Computed values

barium nickel hafnium sulfide (BaNiHfS3) (space group No. 11) by DFT (r2SCAN) -> on-site magnetic moment m_Ni 0.10 μB